monoclinic NiWO4 by r2SCAN+U → conventional cell volume (12 atoms) 128.6 Å³
PdPt3Te8 [R-3] by GGA-PBEsol → conventional cell volume (hexagonal axes) 855.4 Å³, number of formula units Z 3
Hg4S3Se [P3m1] by GGA-PBE → conventional cell volume 447.8 Å³, number of atoms in the cell 16, volume per atom 27.99 Å³
Sr-Zr-Au-Zn compound SrZrAu2Zn2 [P-3m1] by PET-OMAD-S (machine-learned potential) → conventional cell volume 125.5 Å³, number of atoms in the cell 6
Sc2BiTe (scandium bismuth telluride) [Pbcm] by r2SCAN+rVV10 → conventional cell volume (Z = 4) 423.5 Å³
PtPdNi2Si2Ge2 [Pm] by GGA-PBEsol → conventional cell volume 111.6 Å³, number of atoms in the cell 8
NaBeVS3 (sodium beryllium vanadium sulfide) [Cmcm] by r²SCAN → conventional cell volume 423.4 Å³, number of formula units Z 4
Cd2Hg3SeTe4 [C2] by PET-MAD-S 1.6 (machine-learned potential) → conventional cell volume (20 atoms) 682.3 Å³
Pr-Ni-Sn compound PrNi2Sn2 [I4/mmm] by r²SCAN → conventional cell volume (10 atoms) 204.1 Å³
Li2CaF4 (lithium calcium fluoride) [I4/mmm] by r²SCAN → conventional cell volume (56 atoms) 583.5 Å³
V2CP MAX phase [P6_3/mmc] by HISS+SOC → conventional cell volume (8 atoms) 84.39 Å³
Ba2NbTiO6 (barium niobium titanium oxide) [P4/mmm] by GGA-PBEsol → conventional cell volume (Z = 1) 131.5 Å³